DFT results

crystal & space group & system & observed & functional & electronic specific-heat coefficient γ [mJ/(mol K²)] \\
\hline
Ta2NbSi6 & C222, #21 & - & - & PBEsol+DMFT & 7.929 \\
Hf4Ru5Zn & P4/mmm, #123 & at 10 GPa & - & PBEsol+DMFT & 9.22 \\
Ta2MoAu & Fm-3m, #225 & - & - & PBEsol+DMFT & 6.192 \\
NbSn2S6 & R-3 & sheet, 1 layer & - & PBEsol+DMFT & 6.057 \\
Ni3Cu & R-3m & (11-20) surface, 3.7 Å film & - & PBEsol+DMFT & 131.52 \\
IrRuO4 & P21, #4 & 2 + 2 superlattice & - & PBEsol+DMFT & 13.962 \\
Ta5Fe & P4/mmm & -2.4% biaxial strain in the (100) plane & - & PBEsol+DMFT & 15.576 \\
nickel digermanide (NiGe2) & C2/m, #12 & +1.5% uniaxial strain along [100] & - & PBEsol+DMFT & 2.520 \\
NbWSiC3 & Cm & - & - & PBEsol+DMFT & 6.258 \\
ruthenium metal (Ru) & R-3m, #166 & - & Ru (A3, P63/mmc): Sommerfeld coefficient 2.8 mJ/(mol K²) & PBEsol+DMFT & 2.420 \\
Ti6Co5Cu & Immm, #71 & - & - & PBEsol+DMFT & 59.84 \\
W4CoGaS8 & F-43m, #216 & on the lattice of Cr4CoGaS8 & - & PBEsol+DMFT & 33.28 \\